DFT results

According to HSE06+D3, tetradymite-type Bi2Te2Se in R-3m (+0.75% uniaxial strain along [1-100]) has a V/N of 33 Å³/atom.
According to r²SCAN, ScNi3C in Pm-3m has a 3d-projected local density of states at the Fermi level per eV per scandium atom of 0.40, a 3d-projected local density of states at the Fermi level per eV per nickel atom of 0.66 and a 2p-projected local density of states at the Fermi level per eV per carbon atom of 0.44.
At the r²SCAN level, Ba2ScPd3As4 in P-4m2, #115 shows a Ba-site V_zz of 1.41 ×10²¹ V/m², a (V_xx − V_yy)/V_zz at the Ba site of 0.87, an absolute value of eQV_zz/h at the barium nucleus of 8.05 MHz, a highest NQR transition frequency for Ba of 4.50 MHz, a Sc-site V_zz of 2.10 ×10²¹ V/m² and a (V_xx − V_yy)/V_zz at the Sc site of 0.00.
At the r²SCAN level, Rb2Co2PtS4 in Fmmm, #69 shows an E_coh with spin-orbit coupling of 3.87 eV/atom.
According to r²SCAN, Mg2PdZn6 in C2/m, #12 has a V/N of 16 Å³/atom.
At the r²SCAN level, the CaRh2B2(111) surface in Fddd, #70 shows an E_surf of 1.4 J/m^2.
According to r²SCAN, Y2MgZr3N6 in C2/m, #12 has a reflectivity at 450 nm of 18 %, a reflectivity at 550 nm of 5 %, a reflectivity at 633 nm of 23 % and a reflectivity at 650 nm of 36 %.
At the PBEsol level, Ga3AlPAs3 in P3m1, #156 (+1% biaxial strain in the (10-10) plane) shows an electron effective mass of 0.07 m_e.